Crystal & Symmetry & Theory & Result \\
\hline
ZrSi4C5 & P3m1, #156 & PET-OMat-S (machine-learned potential) & unit-cell volume 116.4 Å³; number of atoms in the cell 10 \\
LaRh & Cmcm, #63 & optB86b-vdW & conventional cell volume (Z = 4) 185.4 Å³ \\
VWMo2S6Se2 & P1, #1 & r²SCAN+D3(BJ) & volume of the unit cell (12 atoms) 218.2 Å³; volume per atom 18.18 Å³ \\
Au3Al & C2/m, #12 & r2SCAN & conventional cell volume 135.4 Å³; number of atoms in the cell 8; volume per atom 16.93 Å³ \\
KRb3Pt2H4 & P-4m2 & PET-MAD-S 1.6 (machine-learned potential) & unit cell volume 254.0 Å³; number of formula units Z 1 \\
PtCu5 & C2/m, #12 & vdW-DF & volume of the conventional unit cell 161.3 Å³; number of formula units Z 2 \\
Cu2SiS2Se & Imm2, #44 & PET-MAD-S 1.6 (machine-learned potential) & volume of the conventional unit cell 222.4 Å³; number of formula units Z 2 \\
Mg2Sn7As2Te8 & R-3m, #166 & r2SCAN & cell volume V (hexagonal axes) 1788 Å³; number of atoms in the cell 57 \\
ScTlSe2 & R-3m, #166 & r2SCAN & unit-cell volume (hexagonal axes) 313.9 Å³; number of formula units Z 3 \\
CaMgTe2 & R-3m, #166 & LDA & unit cell volume (hexagonal axes) 329.0 Å³; number of formula units Z 3; volume per atom 27.42 Å³ \\
zinc telluride & P63mc, #186 & PET-MAD-S 1.6 (machine-learned potential) & unit cell volume (Z = 4) 228.1 Å³ \\
NbNiCuAl & P63mc, #186 & PET-OMat-S (machine-learned potential) & volume of the conventional unit cell 112.6 Å³; number of atoms in the cell 8 \\